First-principles data

## HfNi$_3$Pt$_4$ [I4/mmm, #139]
DFT-r2SCAN results
reflectance (λ = 450 nm): 58 %
reflectance (λ = 550 nm): 55 %
reflectance (λ = 633 nm): 55 %
reflectance (λ = 650 nm): 56 %

## Cl$_6$I$_2$Rb$_3$U [C2/m, #12]
DFT-HSE06 results
computed minimum direct band gap: 1.69 eV

## Er2Cu2O5 [Pna21], (100) surface, ending in half a plane of O over Cu, Er, half a plane of O, O, 2 O, Er, Cu, Cu, Er, 2 O, O, 2 O, Er, Cu, Cu, Er, 2 O, O, 2 O, Er, Cu, Cu, Er, 2 O and O
DFT-r2SCAN results
shift of the outer O atoms toward the vacuum, relative to the slab midplane: -0.12 Å

## Ni$_6$PSb$_2$ [P$\bar{6}$2m, #189]
DFT-r2SCAN results
computed E$_g$ (with SOC): 0.00 eV

## AlLa$_3$O$_7$Zn [P6$_3$, #173]
DFT-r2SCAN results
incompressibility: 124 GPa

## FeInTa$_6$ [Pm$\bar{3}$, #200]
r2SCAN with spin–orbit coupling results
m$_{orb}$(Fe) for M ∥ a: 0.070 Bohr magnetons

## O$_7$V$_3$Zn [P$\bar{1}$, #2], O 1s, reference: IrO2, in space group 136
DFT-r2SCAN results
binding energy with respect to the top of the valence band: 529.55 eV
shift in binding energy: -0.45 eV
initial-state shift: -1.20 eV
final-state contribution to the core-level shift: 0.74 eV

## vertical CdBr$_2$/WTeS heterostructure of monolayers
r2SCAN+rVV10 results
interlayer binding energy per unit area: 13.0 meV/Å²
d$_{interlayer}$: 3.40 Å
interface dipole Δ: -0.0544 eV

## IrSe$_4$Ta [Cm, #8]
r2SCAN+rVV10 and r2SCAN results
remark: signs depend on the cell's orientation
piezoelectric coefficient e11: -0.03 C m⁻²
piezoelectric coefficient e12: -0.01 C m⁻²
piezoelectric coefficient e13: 0.14 C m⁻²
piezoelectric coefficient e15: -0.03 C m⁻²
piezoelectric coefficient e24: 0.36 C m⁻²
piezoelectric coefficient e26: -0.18 C m⁻²

## In$_2$S$_2$Se$_2$Zn [P1, #1], selenium antisite on the sulfur site, 1a site (0.35, 0.37, 0.25), most favorable growth conditions for the defect
r2SCAN+rVV10 with HSE06 band edges results
formation energy with the Fermi level at midgap: -0.05 eV

## KCdCl3 [Pnma]
r2SCAN+rVV10 results
hole effective mass along [100]: 2.0 m₀
effective hole mass parallel to b: 2.2 m₀
m$_h$* along c: 11 m₀

## Cd$_2$Pt$_2$SeTe$_3$ [I4/mmm, #139]
DFT-PBEsol results
E$_{form}$: -0.10 eV per atom

## O$_7$TeY$_3$ [Cmcm, #63]
DFT-r2SCAN results
bare plasma frequency ω$_{pl}$: 1.39 eV
root-mean-square Fermi velocity: 2.68 ×10⁵ m/s
product of resistivity and mean free path: 70.2 ×10⁻¹⁶ Ω m²
minimum unscreened plasma frequency: 0.55 eV
largest intraband plasma frequency: 2.23 eV
product of bulk resistivity and mean free path (ρ$_{0λ}$) along the optimal axis: 27.7 ×10⁻¹⁶ Ω m²

## SnSi3 [Pmma], -1% uniaxial strain along [001]
DFT-HSE06 results
electronic density of states near the Fermi level (within about 0.2 eV): 0.053 states/eV per atom

## C$_{32}$H$_{22}$CuF$_2$N$_6$S$_4$ [C2/m, #12]
r2SCAN+rVV10 shifted to the HSE06 gap results
computed absorption onset relative to the band gap: 0.60 eV
direct optical absorption onset E$_{onset}$ at 10 μm⁻¹: 3.06 eV
optical absorption coefficient for vertical transitions at a wavelength of 589 nm: 0.0087 per μm
theoretical maximum power conversion efficiency of a 0.5 μm thick solar cell from direct absorption: 8.6 %

## LiInP2O7 [P21]
DFT-r2SCAN results
n for E ∥ (θ = 16° from z, φ = 0° from x): 1.602
refractive index for polarisation parallel to the b-axis: 1.611
n for E ∥ (θ = 74° from z, φ = 180° from x): 1.619

## Al$_2$BiS$_4$ [P4/nnc, #126]
DFT-r2SCAN results
Al–S nearest-neighbor distance: 2.26 Å
Bi–S nearest-neighbor distance: 2.85 Å

## Ba$_2$CdH$_6$O$_{16}$P$_4$ [P2$_1$/c, #14]
DFT-r2SCAN results
m$_e$* at 22° from a: 0.55 m₀
m$_e$* (7° from [101]): 0.62 m₀
electron mass parallel to the b-axis: 0.63 m₀

## Au$_5$Ba$_6$P [Immm, #71]
DFT-r2SCAN results
zz component of the P electric-field-gradient tensor in its principal axis system: -0.33 ×10²¹ V/m²
quadrupole asymmetry parameter for phosphorus: 0.53

## Fe$_3$S$_4$Tl$_2$(1 2 3) slab [Ibam, #72], terminated by 2 Fe over Fe, from the bulk band edges
DFT-r2SCAN results
E$_{vac}$ − E$_{CBM}$: 3.92 eV

## ordered Sc$_3$Ga$_{0.5}$Al$_{0.5}$ [P$\bar{6}$m2, #187]
DFT-r2SCAN results
E$_{form}$: -0.33 eV per atom

## Ca2Ag2Ge [C2/m]
DFT-r2SCAN results
real part of the relative permittivity at 633 nm: -1.6
absorptive part ε$_2$ of the complex permittivity for 633 nm light: 13

## O$_8$PdS$_2$Sr [R$\bar{3}$, #148]
DFT-r2SCAN results
electron DOS effective mass: 15 m₀
effective conduction band density of states (300 K): 1.5e+21 per cm³
ΔE to next CB (same spin): 0.01 eV
hole effective mass: 5.3 m₀
hole DOS effective mass: 6.7 m₀
VB effective density of states at 300 K: 4.3e+20 per cm³

## Pd$_3$Sc$_4$Sn [R$\bar{3}$m, #166]
DFT-r2SCAN results
reflectance (λ = 450 nm): 35 %
reflectance (λ = 550 nm): 38 %
reflectance (λ = 633 nm): 46 %
reflectance (λ = 650 nm): 47 %